First-principles data

| Compound | Symmetry | Functional | Formation energy [eV atom⁻¹] |
|---|---|---|---|
| MnCu6Au5 intermetallic | #71 | DFT (r2SCAN) | -0.08 |